DFT results

* Sr3Ga3Si2GeH3 (space group R3): DFT (LDA) mixing energy relative to SrGaGeH and SrGaSiH in the P3m1 structure 0.101 meV atom⁻¹
* palladium(II) selenite (space group P2_1/m): the Bethe-Salpeter equation (on r2SCAN's bands) energy of the lowest singlet exciton relative to the lowest triplet 482.2 meV, lowest singlet exciton binding energy from the Bethe–Salpeter equation 1.273 eV, E(first bright exciton) − E(S1) 800 meV
* RbBrF4 (space group I4/mcm): hybrid DFT (HSE06) calculated band-gap energy 5.2 eV
* Cs2Nb2OSe5 (space group P21): DD-r2SCANH with spin-orbit coupling calculated band-gap energy 2.0 eV
* SiH2 (space group Pnma): r2SCAN+rVV10 theoretical density 1.29 g/cm³, decomposition energy ΔEd (compound minus competing phases) 33 meV atom⁻¹, cohesive energy 3.13 eV/atom
* ordered Ga0.5Al1.5O3 (space group R3): DFT (PBE) formation energy per atom -2.7 eV/atom
* HfTiC2 (space group P4/mmm): PET-OMat-S (machine-learned potential) incompressibility 233 GPa
* Ti2VIr3Ga3 (space group P63/mmc): DFT (PBE) theoretical density 11.70 g/cm³, decomposition energy ΔEd (compound minus competing phases) 21 meV atom⁻¹, cohesive energy 5.69 eV/atom, electronic DOS g(EF) 0.51 per eV per atom
* Pb6S5Se (space group P-3m1), (10-10) surface plane, 3.7 Å thick film: HSE06@PBE surface EA 3.4 eV
* lucabindiite (KAs4O6Cl): r2SCAN+rVV10 theoretical density 3.76 g/cm³, decomposition energy ΔEd (compound minus competing phases) -12 meV atom⁻¹, cohesive energy 4.11 eV/atom
* Pt3Sn/Ir/Pt(111) (ε = −0.5%, T = 160 °C): PBE d-band center -2.71 eV, lowest second-layer exchange energy 0.54 eV, Ead of CO -1.27 eV, atop M–CO stretch frequency 485 1/cm
* MgPH2Cl (space group Pmm2): DFT (r2SCAN) theoretical density 1.55 g/cm³, cohesive energy 2.98 eV/atom
* Ba2TiSnO6 (space group Fm-3m), temperature: 600, bands: hse06, doping: 21: Boltzmann transport at a constant relaxation time (r2SCAN's bands fitted to HSE06's, with spin-orbit coupling) thermopower at 600 K for electron doping of 10²¹ cm⁻³ within the constant scattering time approximation -192 μV/K, conductivity mass for n-type doping of 10²¹ cm⁻³ at 600 K 1.81 m_e, Nv*K* at 600 K for an electron density of 10²¹ cm⁻³ 3.9, peak thermoelectric power factor (PF) for electrons at 600 K with a constant relaxation time of 10 fs 57.1 μW/(cm K²), (S²σ)_max for electron doping along the highest-PF axis (CRTA, τ = 10 fs, T = 600 K) 57.1 μW/(cm K²), ratio of the maximum n-type power factor along the best axis to the worst-axis power factor at the same carrier concentration and 600 K 1.0
* lanthanum platinum borocarbide (space group I4/mmm): derived from r2SCAN and from Eliashberg theory (on PBEsol's linear response) μ₀H_c(0 K) 56 mT
* zinc blende mercury(II) selenide (space group F-43m): r2SCAN+D3(BJ) formation energy per atom -0.3 eV/atom [observed: formation enthalpy = -57 kJ/mol (α, 298.15 K, evaluated from vapour pressure, emf and solubility data)]
* Mg5CoO6 (space group C2/m), u: 8.7, double counting: following, kelvin: 600: PBEsol+DMFT at 600 K with U = 8.7 eV, paramagnetic largest long-lived local moment of the paramagnet along a single axis from dynamical mean-field theory 2.9 μB, max. local √⟨m_z²⟩ (DMFT) 2.90 μB
* Zr8H9 (space group F-43m): DFT (PBEsol) formation energy per atom -0.4 eV/atom
* InGa2N3 (space group P3m1): DFT (PBEsol) incompressibility 163 GPa
* Al3S2 (space group R32): SCAN average DOS within approximately ±0.2 eV of the Fermi level 0.342 states/eV per atom
* PdPtSi2 (space group P21/m), 1 + 1 superlattice: MACE-MPA-0 (machine-learned potential) elastic-constant Debye temperature TD 348.3 K
* zinc blende cadmium(II) telluride, -1.5% strain applied along the [001] axis: DFT (r2SCAN) calculated band-gap energy 1.1 eV [observed: unstrained CdTe (F-43m): band gap = 1.44 eV (298 K)]
* Ba2Pd3O4Cl2 (space group I4/mmm): DFT (r2SCAN) theoretical density 5.29 g/cm³, decomposition energy ΔEd (compound minus competing phases) 145 meV atom⁻¹, cohesive energy 4.30 eV/atom
* ZnCS3 (space group R-3c): MACE-MPA-0+D3(BJ) (machine-learned potential) c44 20.35 GPa, Voigt-Reuss-Hill Poisson ratio ν_VRH 0.350, polycrystalline longitudinal sound velocity 5.399 km s⁻¹, transverse sound velocity vt of the polycrystalline aggregate 2.591 km s⁻¹, elastic-constant Debye temperature TD 338.1 K
* calcium carbodiimide (space group R-3m), (0001)-plane biaxial strain: +1.6%: GLLB-SC effective mass of electrons 0.62 m_e